Calculated properties

* Sr2CeBiO6 in P2_1/c: DFT (r2SCAN) unit-cell volume 315.0 Å³, number of formula units Z 2
* bismuthinite (Bi2S3) in Pnma: B3LYP unit cell volume (20 atoms) 594.8 Å³, volume per atom 29.74 Å³
* Y3TcO7 in C222_1: DFT (r2SCAN) cell volume V 577.3 Å³, number of formula units Z 4
* Ba2SnWO6 in P21/c: DFT (r2SCAN) unit cell volume 648.8 Å³, number of formula units Z 4
* NaLaCu2P2 in P-3m1: DFT (r2SCAN) volume of the conventional unit cell (6 atoms) 114.5 Å³
* TaW2N3 in R32: TM unit cell volume (hexagonal axes) 187.3 Å³, number of formula units Z 3
* Hg2ZnO3 in Cmc2_1: DFT (r2SCAN) cell volume 369.0 Å³, number of formula units Z 4, volume per atom 15.37 Å³
* YSc3Pd8Cu4 in Immm: DFT-PBEsol unit cell volume (32 atoms) 488.1 Å³
* Ta4V4Al3Sn in P2/m: r2SCAN+D3(BJ) unit-cell volume (12 atoms) 187.5 Å³
* Ba3GeO in Pnma: r2SCAN+rVV10 cell volume 610.4 Å³, number of atoms in the cell 20, volume per atom 30.52 Å³
* Sr2Bi in I4/mmm: DFT-PBE conventional cell volume 479.5 Å³, number of formula units Z 4
* Ca3AlSb3 in Pnma: DFT (r2SCAN) unit cell volume (Z = 4) 832.2 Å³, volume per atom 29.72 Å³
* Ni3Sn-type UPt3: DFT (LDA) cell volume V 135.5 Å³, number of formula units Z 2
* Al3GaO6 in Cm: DFT-PBEsol volume of the conventional unit cell 193.3 Å³, number of formula units Z 2, volume per atom 9.665 Å³
* NiRh3O8 in Fmmm: DFT (r2SCAN) cell volume 1928 Å³, number of formula units Z 16
* Co3Ni2Cu3Al8 in Pmm2: DFT-PBEsol unit cell volume (Z = 1) 191.6 Å³
* LaRh in Cmcm: B3LYP unit-cell volume (Z = 4) 199.4 Å³, volume per atom 24.92 Å³
* YPd2As2 in P-3m1: OFR2 conventional cell volume 96.20 Å³, number of formula units Z 1
* Ti2Mo2Tc in R-3m: DFT (r2SCAN) unit cell volume (hexagonal axes, 15 atoms) 230.5 Å³
* SnPt2S2Te2Se2 in Cm: r2SCAN+D3(BJ) unit cell volume (Z = 2) 428.9 Å³
* TiSnSi in P4/nmm: DFT (r2SCAN) conventional cell volume (6 atoms) 109.5 Å³
* Li3Hg2SbO6 in C2/m: DFT (LDA) cell volume V (24 atoms) 270.9 Å³
* NaBeF3 in C2/c: r2SCAN+rVV10 unit-cell volume 433.6 Å³, number of formula units Z 8, volume per atom 10.84 Å³
* CuBe2AlSe4 in I-4: hybrid DFT (HSE06) unit cell volume 308.8 Å³, number of atoms in the cell 16, volume per atom 19.30 Å³
* PtNi3B2 in Fmm2: DFT-PBEsol unit cell volume (Z = 4) 227.0 Å³
* gamma-Ge3N4 in Fd-3m: MACE-MPA-0 (machine-learned potential) unit cell volume (Z = 8) 576.4 Å³
* Na2CrV2Se6 in C2/m: DFT (r2SCAN) cell volume 483.1 Å³, number of atoms in the cell 22, volume per atom 21.96 Å³
* Zr3N4 in R-3m: AM05 unit cell volume (hexagonal axes) 252.7 Å³, number of formula units Z 3, volume per atom 12.03 Å³
* NiCuAl3 in P3m1: EAM (force field) cell volume 79.30 Å³, number of formula units Z 1
* alpha-quartz SiO2 in P3121: MACE-MPA-0+D3(BJ) (machine-learned potential) unit cell volume (9 atoms) 113.8 Å³
* RbBrF in I4/mmm: r2SCAN+rVV10 volume of the unit cell (Z = 4) 310.2 Å³
* Ba5SrAg4 in C2/m: DFT (r2SCAN) unit cell volume 791.0 Å³, number of formula units Z 2, volume per atom 39.55 Å³